Calculated properties

tetragonal Cs2In7Bi in P-4m2 by r2SCAN meta-GGA -> DOS at the Fermi level (SOC included) 0.40 per eV per atom
film of monoclinic Al2O3(100) on MoSe2(0001) by r2SCAN+rVV10 with HSE06 band edges -> ΔE_v (Al2O3 relative to MoSe2) -2.45 eV, ΔE_c (Al2O3 relative to MoSe2) 2.79 eV
rhombohedral ZrTi6Sn4 in R-3m by r2SCAN meta-GGA -> d(log moment)/d(log volume) 2.52, hydrostatic bulk modulus 108 GPa
orthorhombic Sc2Pd5Al in Pbam by r2SCAN meta-GGA -> avg. Bader vol. (Sc) 9.8 Å³, avg. Bader vol. (Pd) 19.8 Å³, avg. Bader vol. (Al) 7.7 Å³